Computed values

1. Fr2SnPo3 (C2/m): r²SCAN+rVV10 nearest neighbours (Sn–Po) 2.79 Å, nearest neighbours (Fr–Po) 3.86 Å
2. MgCoRuO6 (P-31c): r²SCAN+U nearest neighbours (Co–O) 1.87 Å, nearest neighbours (Ru–O) 1.89 Å, nearest neighbours (Mg–O) 2.10 Å
3. Sr4NiGa3 (Pmm2): DFT-r2SCAN nearest neighbours (Ni–Ga) 2.39 Å, nearest neighbours (Ga–Ga) 2.59 Å, nearest neighbours (Sr–Ni) 3.12 Å, nearest neighbours (Sr–Ga) 3.21 Å
4. NbP2O7 (niobium pyrophosphate) (Pca21): DFT-r2SCAN nearest neighbours (P–O) 1.50 Å, nearest neighbours (Nb–O) 1.97 Å
5. L10 PtHg: DFT-r2SCAN nearest neighbours (Pt–Hg) 2.88 Å
6. TaVCr (Imma): DFT-r2SCAN nearest neighbours (Cr–Cr) 2.45 Å, nearest neighbours (V–Cr) 2.47 Å, nearest neighbours (Ta–Cr) 2.88 Å
7. Ca3FeAlHf2SiO12 (I-42d): r²SCAN+U nearest neighbours (Si–O) 1.64 Å, nearest neighbours (Al–O) 1.78 Å, nearest neighbours (Fe–O) 1.88 Å, nearest neighbours (Hf–O) 2.05 Å, nearest neighbours (Ca–O) 2.36 Å
8. Mg10Ir19B16 (I-43m): DFT-r2SCAN nearest neighbours (Ir–B) 2.04 Å, nearest neighbours (Mg–B) 2.54 Å